Compound; Symmetry; System; experiment; Functional; Result
tetragonal Al1 Mn3 Pt4; I4/mmm, tetragonal; -; -; DFT-r2SCAN; "E_hull 16 meV/atom; cohesive energy Ec 5.33 eV atom⁻¹; density of states at the Fermi level 0.18 per eV per atom; Sommerfeld constant without mass enhancement 3.36 mJ/(mol K²); density 13.75 g/cc; SOC-corrected formation energy -0.806 eV atom⁻¹"
triclinic Ag1 P1 Rb2 S4; P-1, triclinic; -; -; r2SCAN+rVV10; "S_vib(50 K) 56.8 J/(mol K); S_vib(100 K) 126.4 J/(mol K); S_vib(200 K) 226.4 J/(mol K); S_vib(298 K) 295.2 J/(mol K); S_vib(600 K) 427.2 J/(mol K); S_vib(1000 K) 527.2 J/(mol K)"
tetragonal gallium arsenide (GaAs); P42/mnm, tetragonal; -; GaAs (F-43m): standard entropy 15.34 cal/(mol K) (single crystal, 298 K); r2SCAN+rVV10; "S_vib(50 K) 8.0 J/(mol K); S_vib(100 K) 23.0 J/(mol K); S_vib(200 K) 48.4 J/(mol K); S_vib(298 K) 66.4 J/(mol K); S_vib(600 K) 99.8 J/(mol K); S_vib(1000 K) 125.0 J/(mol K)"
L12 CoPd3; -; -; -; DFT-r2SCAN; "E_hull 30 meV/atom; cohesive energy Ec 4.25 eV atom⁻¹; density of states at the Fermi level 0.84 per eV per atom; Sommerfeld constant without mass enhancement 7.96 mJ/(mol K²); density 11.03 g/cc"
orthorhombic Ag5 Al2 Ba1; Immm, orthorhombic; -; -; DFT-r2SCAN; "E_hull 111 meV/atom; cohesive energy Ec 3.05 eV atom⁻¹; density of states at the Fermi level 0.41 per eV per atom; Sommerfeld constant without mass enhancement 7.76 mJ/(mol K²); density 7.00 g/cc"
Ti3VS3Se5; P3m1; +1.5% uniaxial strain along [1-100]; -; PBEsol+DMFT; γel 17.40 mJ/(mol K²)
orthorhombic Ga4 Sc3; Immm, orthorhombic; -; -; DFT-r2SCAN; "E_hull 28 meV/atom; cohesive energy Ec 3.99 eV atom⁻¹; density of states at the Fermi level 0.48 per eV per atom; Sommerfeld constant without mass enhancement 7.98 mJ/(mol K²); density 5.26 g/cc"
tetragonal Mg3 Ru1 Zr2; P4/mmm, tetragonal; -; -; PBEsol+DMFT; γel 15.240 mJ/(mol K²)
cubic Pt1 Si2; Fm-3m, cubic; -; -; DFT-r2SCAN; "mean linear thermal expansivity at 300 K 8.344 ×10⁻⁶ K⁻¹; overall Grueneisen parameter (T = 300 K) 1.828; constant-pressure heat capacity at 300 K 67.65 J/(mol K); absolute entropy at 298.15 K 79.71 J/(mol K)"
orthorhombic Pd4 Si4 Y3; Immm, orthorhombic; -; -; DFT-r2SCAN; "E_hull 35 meV/atom; cohesive energy Ec 5.29 eV atom⁻¹; density of states at the Fermi level 0.56 per eV per atom; Sommerfeld constant without mass enhancement 14.6 mJ/(mol K²); density 6.82 g/cc"
tetragonal Ru2 Sc1 Ti1; P4/mmm, tetragonal; -; -; DFT-r2SCAN; "E_hull 0.0 meV/atom; cohesive energy Ec 6.05 eV atom⁻¹; density of states at the Fermi level 0.43 per eV per atom; Sommerfeld constant without mass enhancement 4.08 mJ/(mol K²); density 8.00 g/cc"
monoclinic lithium ethanethiolate (C2H5LiS); P21/c, monoclinic; -; -; r2SCAN+rVV10; "S_vib(50 K) 12.6 J/(mol K); S_vib(100 K) 36.0 J/(mol K); S_vib(200 K) 80.1 J/(mol K); S_vib(298 K) 116.1 J/(mol K); S_vib(600 K) 202.5 J/(mol K); S_vib(1000 K) 285.3 J/(mol K)"
tetragonal Cr3 Ni4 V9; P-42m, tetragonal; double counting: fixed, bands: pbesol, kelvin: 600; -; PBEsol+DMFT at 600 K with a fixed double counting; "smaller of the magnetic-ion shares of the valence and conduction band edge states in DMFT, taken as 0 when no gap exists or a wide band sets it 0.00 %; electronic heat capacity coefficient by DMFT 112 mJ/(mol K²)"
orthorhombic Ba1 Mn1 Sb1 Se4; Pnnm, orthorhombic; -; -; PET-OMat, harmonic, at constant volume, on a structure that the potential relaxed and DFT didn't; harmonic heat capacity at 298 K by a learned potential 169.4 J/(mol K)
rhombohedral Ca2 O16 Ti7; R-3, rhombohedral; -; -; DFT-r2SCAN; "S_vib(50 K) 12 J/(mol K); S_vib(100 K) 72 J/(mol K); S_vib(200 K) 242 J/(mol K); S_vib(298 K) 408 J/(mol K); S_vib(600 K) 775 J/(mol K); S_vib(1000 K) 1075 J/(mol K)"
tetragonal Co1 Sc2; I4/mcm, tetragonal; -; -; PBEsol+DMFT; γel 9.249 mJ/(mol K²)